Compound  Space group  Case  Theory  Result  measured
ThHfBr2Cl6  C2  -  r2SCAN+rVV10  density 4.51 g/cm³; decomposition energy ΔEd (compound minus competing phases) 80 meV per atom; cohesive energy per atom 4.54 eV per atom  -
orthorhombic CsFe2F7  Immm  -  r2SCAN+U  atomic volume 16.4 Å^3/atom  -
tetragonal LiBSe2  I-42d  -  PBE  theoretical Eg^dir 2.10 eV  -
tetragonal BiCrO4  I41/amd  -  r2SCAN  density 6.37 g/cm³; cohesive energy per atom 4.53 eV per atom; N(EF) 0.42 per eV per atom  -
hexagonal DyGa2  P6/mmm  -  r2SCAN, quasi-harmonic to first order  direction-averaged linear expansion coefficient αL(300 K) computed with the r2SCAN functional 12.7 ×10⁻⁶ K⁻¹; average linear thermal expansion coefficient from 300 to 1000 K calculated with r2SCAN 13.1 ×10⁻⁶ K⁻¹; average Grüneisen parameter at 300 K (r2SCAN) 1.57; (∂P/∂T)_V at 300 K (r2SCAN) 3.05 MPa/K  -
LiBF4  I41/amd  -  PBEsol  ε_inf 1.93; lowest zone-center optical phonon frequency -64 cm^-1; top of the phonon spectrum at Γ with the LO–TO correction applied 1194 cm^-1  -
Ca2Pt9B6  R-3m  -  r2SCAN  density 12.37 g/cm³; cohesive energy per atom 5.91 eV per atom; N(EF) 0.22 per eV per atom  -
PbZrS3  Pnma  temperature: 300  Boltzmann equation in r2SCAN  isotropic average of the lattice thermal conductivity tensor at 300 K (Boltzmann transport, r2SCAN meta-GGA) 1.20 W m-1 K-1  -
orthorhombic CuS  Cmcm  -  r2SCAN  total magnetic moment per atom 0.00 μB per atom  -
cubic Cs2ScInI6  Fm-3m  -  r2SCAN+rVV10  density 4.33 g/cm³; decomposition energy ΔEd (compound minus competing phases) 45 meV per atom; cohesive energy per atom 3.10 eV per atom  -
AuBe2  P-62m  -  r2SCAN  formation enthalpy 0.01 eV per atom  -
rhombohedral cadmium dichloride  R-3m  sheet, 1-layer slab  PET-MAD-S 1.6+D3(BJ) (machine-learned potential)  cleaving energy 0.22 J m⁻²  -
hexagonal LiPt  P-6m2  -  PBEsol  bulk modulus B 129 GPa  -
orthorhombic CaNiGe  Pnma  -  r2SCAN  density 5.33 g/cm³; cohesive energy per atom 4.08 eV per atom; N(EF) 0.63 per eV per atom  -
cubic Li2AgSb  Fm-3m  -  PET-MAD-S 1.6 (machine-learned potential)  softest optical mode frequency at q = 0 (negative if unstable) 33.56 cm^-1  -
Ti2AlC MAX phase  -  -  PBEsol  ρph(300 K) in the ab plane 8.473 micro-ohm cm; c-axis ρe-ph at 300 K 33.36 micro-ohm cm; total EPC strength λ 0.153; mean free path of electrons at 300 K 15.83 nm  resistivity = 39 μΩ cm (300 K)